InBiSe3 (R3m, no. 160), missing Bi atom, growth conditions giving the lowest defect formation energy by r²SCAN+rVV10 with HSE06 band edges => defect formation energy at mid-gap 0.52 eV
alpha-SrSiO3 (C2/c), P on Si's site, site 4e at 0 0.83 0.25, in the growth that favours it most by r²SCAN with HSE06 band edges => defect formation energy at mid-gap 0.17 eV
beta-trilithium tantalate, O self-interstitial, growth conditions giving the lowest defect formation energy by r²SCAN with HSE06 band edges => defect formation energy at mid-gap 2.64 eV
Cd3Se2S (Cc, no. 9), Se self-interstitial, growth conditions giving the lowest defect formation energy by r²SCAN+rVV10 with HSE06 band edges => defect formation energy at mid-gap 1.72 eV
C11H10O3 (P21, no. 4), missing C atom, lattice site 2a (0.01 0.0 0.07), host decomposition products as atomic reservoirs by r²SCAN+rVV10 with HSE06 band edges (remark: Its formation energy is below zero at every Fermi level, so either the crystal takes up this defect in bulk, or a competing phase that would limit it isn't listed) => defect formation energy at mid-gap -0.42 eV
BaSbO(BO3) (Pnma), Sb on Ba's site, in the growth that favours it most by r²SCAN with HSE06 band edges => defect formation energy at mid-gap 0.77 eV
CuYOSe (P4/nmm, no. 129), Mg-for-Y substitution, growth conditions giving the lowest defect formation energy by r²SCAN with HSE06 band edges => defect formation energy at mid-gap 0.30 eV
tetragonal strontium tin oxide (I4/mcm, no. 140), missing O atom, Wyckoff 4a (0, 0, 0.25), at the chemical potential limit that most favors the defect by r²SCAN with HSE06 band edges => defect formation energy at mid-gap -0.39 eV
strontium metagermanate (P-1, no. 2), Er-for-Sr substitution, Wyckoff 2i, x = 0.42, y = 0.85, z = 0.34, growth conditions giving the defect its lowest formation energy by r²SCAN with HSE06 band edges => defect formation energy at mid-gap -0.32 eV
delafossite CuYO2 (R-3m, no. 166), missing O atom, growth conditions giving the lowest defect formation energy by r²SCAN with HSE06 band edges (remark: further charges may be stable) => defect formation energy at mid-gap 3.97 eV
CdGaSbSe (R3m), Ga on Cd's site, in the growth that favours it most by r²SCAN+rVV10 with HSE06 band edges => defect formation energy at mid-gap 0.45 eV
HfCa2O4 (Pbam, no. 55), H in an interstitial position, growth conditions giving the lowest defect formation energy by r²SCAN with HSE06 band edges => defect formation energy at mid-gap 1.08 eV
Cu4KAsS4 (P21, no. 4), S self-interstitial, growth conditions giving the lowest defect formation energy by r²SCAN with HSE06 band edges (remark: further charges may be stable) => defect formation energy at mid-gap 1.42 eV
AgMg2InS4 (I-42m), In on Mg's site, in the growth that favours it most by r²SCAN with HSE06 band edges (remark: further charges may be stable) => defect formation energy at mid-gap -0.01 eV
IrSbAs (P21/c, no. 14), H in an interstitial position, growth conditions giving the lowest defect formation energy by r²SCAN with HSE06 band edges => defect formation energy at mid-gap 1.64 eV
YGG (Ia-3d, no. 230), Ga-on-Y antisite defect, growth conditions giving the lowest defect formation energy by r²SCAN with HSE06 band edges (remark: further charges may be stable) => defect formation energy at mid-gap 1.82 eV